Computed values

With r²SCAN, we obtain for ordered Hf0.5Ti0.5As (space group P63mc, #186) a resistivity × MFP, worst axis of 38.9 ×10⁻¹⁶ Ω m². With r²SCAN, we obtain for RbCsI2O6 (space group Pm) a ΔHf of -1.06 eV atom⁻¹.